r2SCAN meta-GGA predicts that La$_3$Pd$_4$Au$_2$ in C2/m has a density of states at the Fermi level of 0.47 per eV per atom.
r2SCAN meta-GGA gives La$_2$Pd$_5$Ga$_5$ in Pmmm a density of states at the Fermi level of 0.52 per eV per atom.